DFT (r2SCAN) gives intermetallic Ta3Mo2Rh (Cmmm, orthorhombic) a plasma frequency of 4.53 eV, a vF,rms of 5.85 ×10⁵ m/s, a resistivity–mean free path product (ρλ) of 14.7 ×10⁻¹⁶ Ω m², a minimum plasma frequency of 4.29 eV, a Drude plasma energy (maximum over directions) of 4.70 eV and a ρλ product along the best axis of 13.4 ×10⁻¹⁶ Ω m².
DFT (r2SCAN) gives intermetallic Ba2Sr6PtIn (Fm-3m, cubic) a plasma frequency of 2.20 eV, a vF,rms of 3.91 ×10⁵ m/s, a resistivity–mean free path product (ρλ) of 42.1 ×10⁻¹⁶ Ω m² and a current spin polarization of -29 %.
DFT (r2SCAN) gives intermetallic MgZrPtZn (F-43m, cubic) a plasma frequency of 3.18 eV, a vF,rms of 3.58 ×10⁵ m/s and a resistivity–mean free path product (ρλ) of 20.7 ×10⁻¹⁶ Ω m².
DFT (r2SCAN) predicts that intermetallic SrMgSn (P4/nmm, tetragonal) has a plasma frequency of 0.61 eV, a vF,rms of 3.29 ×10⁵ m/s, a resistivity–mean free path product (ρλ) of 481 ×10⁻¹⁶ Ω m², a minimum plasma frequency of 0.25 eV, a Drude plasma energy (maximum over directions) of 0.73 eV and a ρλ product along the best axis of 343 ×10⁻¹⁶ Ω m².
DFT (r2SCAN) predicts that intermetallic V5IrPt4 (P4/mmm, tetragonal) has a plasma frequency of 4.12 eV, a vF,rms of 3.83 ×10⁵ m/s, a resistivity–mean free path product (ρλ) of 12.1 ×10⁻¹⁶ Ω m², a minimum plasma frequency of 3.42 eV, a Drude plasma energy (maximum over directions) of 4.42 eV and a ρλ product along the best axis of 10.3 ×10⁻¹⁶ Ω m².
DFT (r2SCAN) gives Ti6Sn2S (titanium tin sulfide) (P-62m, hexagonal) a plasma frequency of 2.43 eV, a vF,rms of 2.25 ×10⁵ m/s, a resistivity–mean free path product (ρλ) of 20.2 ×10⁻¹⁶ Ω m², a minimum plasma frequency of 1.63 eV, a Drude plasma energy (maximum over directions) of 3.53 eV and a ρλ product along the best axis of 10.1 ×10⁻¹⁶ Ω m².
r2SCAN+rVV10 predicts that La8P3Te4Se (R-3m, rhombohedral) has a plasma frequency of 2.75 eV, a vF,rms of 4.64 ×10⁵ m/s, a resistivity–mean free path product (ρλ) of 32.5 ×10⁻¹⁶ Ω m², a minimum plasma frequency of 2.11 eV, a Drude plasma energy (maximum over directions) of 3.03 eV and a ρλ product along the best axis of 27.7 ×10⁻¹⁶ Ω m².
DFT (r2SCAN) gives Ca4Pt3Ge (calcium platinum germanide) (Pmm2, orthorhombic) a plasma frequency of 3.18 eV, a vF,rms of 4.39 ×10⁵ m/s, a resistivity–mean free path product (ρλ) of 24.5 ×10⁻¹⁶ Ω m², a minimum plasma frequency of 1.48 eV, a Drude plasma energy (maximum over directions) of 3.89 eV and a ρλ product along the best axis of 17.1 ×10⁻¹⁶ Ω m².
DFT (r2SCAN) gives intermetallic Ti5VZn2 (I4/mmm, tetragonal) a plasma frequency of 3.73 eV, a vF,rms of 3.39 ×10⁵ m/s, a resistivity–mean free path product (ρλ) of 12.9 ×10⁻¹⁶ Ω m², a minimum plasma frequency of 2.64 eV, a Drude plasma energy (maximum over directions) of 4.17 eV and a ρλ product along the best axis of 10.5 ×10⁻¹⁶ Ω m².
DFT (r2SCAN) gives intermetallic Y6Zn2Ga (Immm, orthorhombic) a plasma frequency of 1.68 eV, a vF,rms of 1.95 ×10⁵ m/s, a resistivity–mean free path product (ρλ) of 37.4 ×10⁻¹⁶ Ω m², a minimum plasma frequency of 1.41 eV, a Drude plasma energy (maximum over directions) of 1.80 eV and a ρλ product along the best axis of 33.3 ×10⁻¹⁶ Ω m².
DFT (r2SCAN) gives intermetallic Hf3Pd2Zn3 (P-62m, hexagonal) a plasma frequency of 4.01 eV, a vF,rms of 3.89 ×10⁵ m/s, a resistivity–mean free path product (ρλ) of 12.6 ×10⁻¹⁶ Ω m², a minimum plasma frequency of 3.08 eV, a Drude plasma energy (maximum over directions) of 5.40 eV and a ρλ product along the best axis of 7.06 ×10⁻¹⁶ Ω m².
DFT (r2SCAN) gives intermetallic YNi2Zn10 (Fmmm, orthorhombic) a plasma frequency of 4.41 eV, a vF,rms of 5.29 ×10⁵ m/s, a resistivity–mean free path product (ρλ) of 14.6 ×10⁻¹⁶ Ω m², a minimum plasma frequency of 4.23 eV, a Drude plasma energy (maximum over directions) of 4.50 eV and a ρλ product along the best axis of 14.3 ×10⁻¹⁶ Ω m².
DFT (r2SCAN) predicts that Sc4IrCu3 (P4/mmm) has a plasma frequency of 4.66 eV, a vF,rms of 4.75 ×10⁵ m/s, a resistivity–mean free path product (ρλ) of 11.2 ×10⁻¹⁶ Ω m², a minimum plasma frequency of 4.50 eV, a Drude plasma energy (maximum over directions) of 4.74 eV and a ρλ product along the best axis of 10.8 ×10⁻¹⁶ Ω m².
r2SCAN+U+rVV10 predicts that K2NaCu2Cl6 (potassium sodium copper chloride) (C2/m, monoclinic) has a plasma frequency of 0.97 eV, a vF,rms of 1.47 ×10⁵ m/s, a resistivity–mean free path product (ρλ) of 79.0 ×10⁻¹⁶ Ω m², a minimum plasma frequency of 0.09 eV, a Drude plasma energy (maximum over directions) of 1.65 eV and a ρλ product along the best axis of 27.2 ×10⁻¹⁶ Ω m².
DFT (r2SCAN) predicts that La3FeSn (Pm-3m) has a plasma frequency of 3.93 eV, a vF,rms of 6.10 ×10⁵ m/s and a resistivity–mean free path product (ρλ) of 19.7 ×10⁻¹⁶ Ω m².
DFT (r2SCAN) predicts that BaAl2Si2 (barium aluminum silicide) (P-3m1, trigonal) has a plasma frequency of 1.31 eV, a vF,rms of 3.83 ×10⁵ m/s, a resistivity–mean free path product (ρλ) of 116 ×10⁻¹⁶ Ω m², a minimum plasma frequency of 0.82 eV, a Drude plasma energy (maximum over directions) of 1.50 eV and a ρλ product along the best axis of 92.3 ×10⁻¹⁶ Ω m².
DFT (r2SCAN) predicts that CaTi4Ir5 (P4/mmm) has a plasma frequency of 3.69 eV, a vF,rms of 3.47 ×10⁵ m/s, a resistivity–mean free path product (ρλ) of 14.8 ×10⁻¹⁶ Ω m², a minimum plasma frequency of 3.44 eV, a Drude plasma energy (maximum over directions) of 3.80 eV and a ρλ product along the best axis of 14.4 ×10⁻¹⁶ Ω m².
DFT (r2SCAN) predicts that intermetallic LaYPd6 (P4/mmm, tetragonal) has a plasma frequency of 4.22 eV, a vF,rms of 6.93 ×10⁵ m/s, a resistivity–mean free path product (ρλ) of 19.8 ×10⁻¹⁶ Ω m², a minimum plasma frequency of 4.14 eV, a Drude plasma energy (maximum over directions) of 4.38 eV and a ρλ product along the best axis of 19.4 ×10⁻¹⁶ Ω m².
DFT (r2SCAN) predicts that SrRh2Zn2B (P4/mmm) has a plasma frequency of 3.92 eV, a vF,rms of 4.44 ×10⁵ m/s, a resistivity–mean free path product (ρλ) of 16.4 ×10⁻¹⁶ Ω m², a minimum plasma frequency of 3.84 eV, a Drude plasma energy (maximum over directions) of 4.07 eV and a ρλ product along the best axis of 16.3 ×10⁻¹⁶ Ω m².
r2SCAN+rVV10 predicts that intermetallic AmCdBi2 (I4/mmm, tetragonal) has a plasma frequency of 2.87 eV, a vF,rms of 4.60 ×10⁵ m/s, a resistivity–mean free path product (ρλ) of 33.2 ×10⁻¹⁶ Ω m², a minimum plasma frequency of 1.28 eV, a Drude plasma energy (maximum over directions) of 3.39 eV and a ρλ product along the best axis of 25.2 ×10⁻¹⁶ Ω m².
DFT (r2SCAN) gives intermetallic CrNi6Ag (P4/mmm, tetragonal) a plasma frequency of 3.06 eV, a vF,rms of 2.06 ×10⁵ m/s, a resistivity–mean free path product (ρλ) of 12.7 ×10⁻¹⁶ Ω m², a minimum plasma frequency of 2.21 eV, a Drude plasma energy (maximum over directions) of 3.40 eV and a ρλ product along the best axis of 10.7 ×10⁻¹⁶ Ω m².
DFT (r2SCAN) gives Ti3Ir2Au3 (P-62m) a plasma frequency of 2.80 eV, a vF,rms of 2.71 ×10⁵ m/s, a resistivity–mean free path product (ρλ) of 18.8 ×10⁻¹⁶ Ω m², a minimum plasma frequency of 2.32 eV, a Drude plasma energy (maximum over directions) of 3.02 eV and a ρλ product along the best axis of 16.2 ×10⁻¹⁶ Ω m².
DFT (r2SCAN) predicts that Ta3B2S (P63/mmc, hexagonal) has a plasma frequency of 4.40 eV, a vF,rms of 6.39 ×10⁵ m/s, a resistivity–mean free path product (ρλ) of 16.9 ×10⁻¹⁶ Ω m², a minimum plasma frequency of 3.91 eV, a Drude plasma energy (maximum over directions) of 4.63 eV and a ρλ product along the best axis of 15.6 ×10⁻¹⁶ Ω m².
DFT (r2SCAN) predicts that intermetallic MgAu3In (Cm, monoclinic) has a plasma frequency of 6.43 eV, a vF,rms of 11.5 ×10⁵ m/s, a resistivity–mean free path product (ρλ) of 14.4 ×10⁻¹⁶ Ω m², a minimum plasma frequency of 5.98 eV, a Drude plasma energy (maximum over directions) of 7.22 eV and a ρλ product along the best axis of 11.6 ×10⁻¹⁶ Ω m².